First-principles data

Compound  Space group  Functional  Result
Ag₅Au₃  Cmmm, no. 65  r2SCAN meta-GGA  average Bader volume of Ag 16.2 Å3; average Bader volume of Au 19.3 Å3
Rb₄Ce₃PuSe₈  R3̄m, no. 166  r2SCAN+rVV10  average Bader volume of Rb 28.9 Å3; average Bader volume of Ce 21.6 Å3; average Bader volume of Pu 22.3 Å3; average Bader volume of Se 39.9 Å3
Zr₇Co₃  P6₃mc, no. 186  r2SCAN meta-GGA  average Bader volume of Zr 18.1 Å3; average Bader volume of Co 21.9 Å3
ScTe₄  P4/mcc, no. 124  r2SCAN+rVV10  average Bader volume of Sc 11.7 Å3; average Bader volume of Te 36.0 Å3